According to r2SCAN, SbTiO3 [R3m] has a volume of the conventional unit cell (hexagonal axes) of 205.3 Å³ and a number of atoms in the cell of 15.